## Mn(SO2)2(AsF6)2 (space group Fdd2)
HSE06 results
calculated bandgap energy: 4.3 eV

## Y3AuZn2 (space group P-3m1)
LDA results
electronic density of states near the Fermi level (within about 0.2 eV): 0.833 states/eV per atom